Simulation summary

r2SCAN+rVV10 run on SiO2(101) [P41212]/hexagonal WN(0001) stack (remark: this method missed its lab check) finished: bulk static dielectric constant of the film material along the film normal = 4.01, high-frequency relative permittivity ε∞ of the film's bulk crystal along the interface normal = 2.25
r2SCAN+rVV10 run on TiO2(101) [P42/mnm]/fcc Pt(111) stack, which rearranged (remark: this method missed its lab check) finished: bulk static dielectric constant of the film material along the film normal = 476, high-frequency relative permittivity ε∞ of the film's bulk crystal along the interface normal = 7.46